## TeO₃ [R-3c]
r²SCAN results
gravimetric heat capacity (T = 300 K): 0.409 J g⁻¹ K⁻¹

## Gd₃Al₅O₁₂ [Ia-3d]
r²SCAN results
gravimetric heat capacity (T = 300 K): 0.448 J g⁻¹ K⁻¹

## InGaO₃ [R-3]
r²SCAN results
gravimetric heat capacity (T = 300 K): 0.420 J g⁻¹ K⁻¹

## luzonite-type In₀.₂₅Ga₀.₇₅P
r²SCAN results
gravimetric heat capacity (T = 300 K): 0.394 J g⁻¹ K⁻¹